Simulation summary

Ru1 Ta1 V1 W1 (space group P4mm, No. 99) / GGA-PBEsol / unit cell volume (4 atoms): 59.54 Å³
Cs1 Cu1 Na2 O2 (space group I4/mmm, No. 139) / r²SCAN / unit cell volume (Z = 2): 211.7 Å³
Heusler Co₂FeGe / revTPSS / unit cell volume: 181.4 Å³ / number of atoms in the cell: 16 / volume per atom: 11.34 Å³
C5 Mo1 W4 (space group P-6m2, No. 187) / GGA-PBEsol / unit cell volume (10 atoms): 102.6 Å³
Na1 Nb1 O2 (space group P6₃/mmc, No. 194) / r²SCAN / unit cell volume: 87.12 Å³ / number of atoms in the cell: 8 / volume per atom: 10.89 Å³
La1 Lu1 Si2 (space group Amm2, No. 38) / PET-OMat-S (machine-learned potential) / unit cell volume (8 atoms): 185.3 Å³
N8 Na4 Pd1 U3 (space group C2/m, No. 12) / r²SCAN / unit cell volume: 456.6 Å³ / number of atoms in the cell: 32 / volume per atom: 14.27 Å³
I4 Li1 Lu1 (space group P2/c, No. 13) / r²SCAN / unit cell volume (12 atoms): 464.5 Å³
Fe1 Si1 V1 (space group F-43m, No. 216) / PET-OMat-S (machine-learned potential) / unit cell volume (Z = 4): 162.9 Å³
Sr2SI2 (space group R-3m) / LDA / unit cell volume (hexagonal axes): 511.1 Å³ / number of formula units Z: 3
1T-vanadium ditelluride (space group P-3m1, No. 164) / rev-vdW-DF2 / unit cell volume: 74.22 Å³ / number of formula units Z: 1
Cl6 H2 Si1 (space group C2/c, No. 15) / r2SCAN+rVV10 / unit cell volume: 845.6 Å³ / number of formula units Z: 4 / volume per atom: 23.49 Å³
O4 Pd1 Pr2 (space group Cmce, No. 64) / r2SCANh / unit cell volume (28 atoms): 411.9 Å³
Ga4 In1 Rh1 Y1 (space group P4/mmm, No. 123) / GGA-PBEsol / unit cell volume: 129.4 Å³ / number of formula units Z: 1 / volume per atom: 18.49 Å³
Ta3S2 (space group Aem2) / CHGNet 0.3.0 (machine-learned potential) / unit cell volume (40 atoms): 737.9 Å³
RuO₂ (ruthenium oxide) (space group P4₂/mnm, No. 136) / MACE-MPA-0 (machine-learned potential) / unit cell volume (Z = 2): 65.84 Å³